compound & space group & theory & result \\
\hline
Ba2N & R-3m & phonons alone in r2SCAN, at 300 K & mean free path of electrons at 300 K in r2SCAN, with any correction for spin-orbit coupling 7.9 nm; phonon-limited resistivity at 300 K in r2SCAN, with any correction for spin-orbit coupling 65.21 μΩ cm \\
Zr4BN & Imma & phonons alone in r2SCAN, at 300 K & mean free path of electrons at 300 K in r2SCAN, with any correction for spin-orbit coupling 9.1 nm; phonon-limited resistivity at 300 K in r2SCAN, with any correction for spin-orbit coupling 32.08 μΩ cm \\
V4C3H & R-3m & phonons alone in r2SCAN, at 300 K & mean free path of electrons at 300 K in r2SCAN, with any correction for spin-orbit coupling 8.4 nm; phonon-limited resistivity at 300 K 23.61 μΩ cm \\
HfTiW4 & F-43m & the Boltzmann equation for a metal (on r2SCAN's electron-phonon coupling, with PBEsol's spin-orbit correction) & mean free path of electrons at 300 K in r2SCAN, with any correction for spin-orbit coupling 17.0 nm; phonon-limited resistivity at 300 K 11.04 μΩ cm; resistivity at 300 K of a square wire 8 nm wide in r2SCAN, with any correction for spin-orbit coupling 30.7 μΩ cm; Drude lifetime of the electrons at 300 K in r2SCAN, with any correction for spin-orbit coupling 21.5 fs; ratio of the highest to the lowest resistivity by direction in r2SCAN, with any correction for spin-orbit coupling 1.00; phonon-limited resistivity at 300 K along the best direction in r2SCAN, with any correction for spin-orbit coupling 11.04 μΩ cm \\